DFT results

DFT-r2SCAN gives Pd8ZnSb2 (Immm) an interband ε2 (0.5 eV) of 54, an interband ε2 (0.75 eV) of 48, an interband ε2 (1 eV) of 43, an interband ε2 (1.25 eV) of 36, an interband ε2 (1.5 eV) of 27 and an interband ε2 (2 eV) of 18.
DFT-r2SCAN gives Ca2Pd5Ge2 (P4/mmm) a resistivity times mean free path along worst axis of 15.2 ×10⁻¹⁶ Ω m².
DFT-r2SCAN gives Th7Fe3 (P63mc) a states at Fermi level with spin-orbit coupling of 0.99 per eV per atom.
DFT-r2SCAN gives LaPt2Al4 (Pnma) a theoretical band gap of 0.00 eV.
r²SCAN with spin–orbit coupling gives Fr3MoCl6 (P-31c) an orbital moments (spins along c, Mo) of -0.061 μB and an orbital moments (spins along [1 −1 0], Mo) of -0.059 μB.
DFT-r2SCAN gives La2Co2SiC (Immm) an elastic constant (C11) of 169 GPa, an elastic constant (C12) of 77.1 GPa, an elastic constant (C13) of 69.3 GPa, an elastic constant (C22) of 255 GPa, an elastic constant (C23) of 37.2 GPa and an elastic constant (C33) of 133 GPa.
DFT-r2SCAN predicts that the Mg2Pd2In3(110) surface (C2/m) (film 7.8 angstroms in thickness) (remark: doubtful: the cells may differ in a second way, such as a distortion that only some of them made, so their differences needn't come from the stated change) has a surface energy of 0.80 J/m².
DFT-HSE06 predicts that SmSBr (Pmmn) (remark: 4f levels left out) has a theoretical least direct gap of 3.69 eV.
DFT-PBEsol gives Ca3GeN3 (R-3) a mean electron effective mass of 0.91 electron masses.
DFT-r2SCAN gives Mg2HfRh4In (P4/mmm) a resistivity at 300 K of 5.5 μΩ cm.
DFT-r2SCAN predicts that NaAuGe2Cl6 (Pa-3) has a volume of 28.5 Å³ per atom.
r²SCAN+U gives the CrVAsO6(100) surface (P42nm) (outermost layer 3 O, subsurface CrVAs) an outer atoms move out from slab middle (O) of 0.08 Å.
DFT-r2SCAN predicts that La(CN2)F (P21/m) (T/K = 300) has a frequency below which heat is carried (50%) of 55 cm-1 and a frequency below which heat is carried (90%) of 193 cm-1.
r²SCAN+U shifted to the HSE06 gap gives YCrTaO6 (P-31c) a refractive index at long wavelengths of 2.15, an electronic permittivity of 4.63, a refractive index at 589 nm of 2.28, a birefringence at long wavelengths of 0.112, a birefringence at 589 nm of 0.111 and an onset of direct absorption at 1 per μm of 2.44 eV.
DFT-r2SCAN gives Na2LiIrO4 (P2/m) a vibrational free energy (50 K) of 64 meV/atom, a vibrational free energy (100 K) of 63 meV/atom, a vibrational free energy (200 K) of 55 meV/atom, a vibrational free energy (298 K) of 39 meV/atom, a vibrational free energy (600 K) of -45 meV/atom and a vibrational free energy (1000 K) of -213 meV/atom.
r²SCAN with spin–orbit coupling predicts that Ag2SnTeS2 (Imm2) (remark: The undoped crystal's own electrons and holes change the coefficient by 10 μV/K or more up to 10¹⁹ per cm³ at 600 K and up to 10¹⁹ at 900 K, and the second set's often at heavier doping and lower temperature too. Those values, of which some even have their sign reversed, hang on the gap, and on giving electrons and holes the same relaxation time. r2SCAN usually makes a gap too narrow. HSE06 gives these bands a gap of 0.94 eV) has a undoped Seebeck coefficient (a, 300 K) of -166 μV/K, a undoped Seebeck coefficient (a, 600 K) of -101 μV/K, a undoped Seebeck coefficient (a, 900 K) of -93 μV/K, a undoped Seebeck coefficient (b, 300 K) of -667 μV/K, a undoped Seebeck coefficient (b, 600 K) of -360 μV/K and a undoped Seebeck coefficient (b, 900 K) of -259 μV/K.